Computed values

crystal  space group  method  high-frequency dielectric constant ε$_∞$  ionic dielectric constant ε$_{ion}$  n  Δn  optical reflectivity at photon energies below E$_g$  electronic contribution to the polarizability [Å³ per formula unit]
BaMn$_3$O$_{14}$P$_4$  P2$_1$/c, #14  r²SCAN+U and HSE06  2.78  5.15  1.67  0.027  0.063  25.0